Calculated properties

hybrid DFT (HSE06) predicts that Ba4GaO (space group Pmn21) has a theoretical band gap of 0.00 eV.

DFT (r2SCAN) gives PbSn2ZnSe4 (space group Cm, monoclinic) (remark: doubtful) an ε∞ (isotropic average) of 10.73 and a static refractive index n(0) averaged over directions of 3.276.

DFT (r2SCAN) predicts that TlHCO2 (space group Pnna, orthorhombic) has a shear elastic modulus of 6.1 GPa, an elastic modulus (E) of 15.8 GPa, a Poisson's coefficient ν of 0.29, a ρ_calc of 5.32 g/cm3, a hydrostatic bulk modulus of 12.3 GPa and a universal elastic anisotropy index of 2.7.

DFT (r2SCAN) gives HfRh4In3 (space group I4/mmm) a mean atomic volume of 16.6 A^3/atom.